Calculated properties

| Compound | Space group | Functional | Result |
|---|---|---|---|
| orthorhombic CdHgS2 | Pmc2_1 | r²SCAN | unit cell volume 205.8 Å³; number of formula units Z 2 |
| tetragonal Ga4PSb3 | P-4m2 | GGA-PBEsol | unit cell volume 209.9 Å³; number of atoms in the cell 8; volume per atom 26.24 Å³ |
| cubic Mg4InNbO8 | F-43m | r²SCAN | unit cell volume (56 atoms) 637.8 Å³ |
| tetragonal Au (gold) | I4/mmm | GGA-PBEsol | unit cell volume 34.88 Å³; number of atoms in the cell 2 |
| Sm2Au2Cd | P4/mbm | r²SCAN | unit cell volume 244.2 Å³; number of formula units Z 2; volume per atom 24.42 Å³ |
| hexagonal ThS2 (thorium(IV) sulfide) | P6_3mc | r²SCAN+rVV10 | unit cell volume (6 atoms) 171.5 Å³; volume per atom 28.59 Å³ |
| orthorhombic BaPdBi | Pnma | GGA-PBEsol | unit cell volume (12 atoms) 329.9 Å³ |
| monoclinic W3SnS6Se2 | Pm | PBE+D3(BJ) | unit cell volume 232.6 Å³; number of atoms in the cell 12 |
| TiTa2MoAl8 | Imm2 | GGA-PBEsol | unit cell volume 372.3 Å³; number of formula units Z 2 |
| orthorhombic Cs2Cu2Br3Cl3 | Fmm2 | GGA-PBEsol | unit cell volume (40 atoms) 1101 Å³ |
| triclinic Ba4Y3BiO10 | P1 | r²SCAN | unit cell volume 368.5 Å³; number of atoms in the cell 18 |
| trigonal VPt2Se3Te3 | P3m1 | rev-vdW-DF2 | unit cell volume 207.7 Å³; number of formula units Z 1; volume per atom 23.08 Å³ |
| tetragonal Cs5P5Se12 | P-4 | B3LYP | unit cell volume (Z = 2) 1723 Å³ |
| monoclinic Al2Ge3N4 | P2_1 | r²SCAN | unit cell volume (Z = 6) 717.1 Å³ |
| tetragonal VMoPd8 | P4/m | GGA-PBEsol | unit cell volume 143.2 Å³; number of formula units Z 1; volume per atom 14.32 Å³ |
| cubic ScPd2Sb | Fm-3m | HSE | unit cell volume 282.1 Å³; number of atoms in the cell 16 |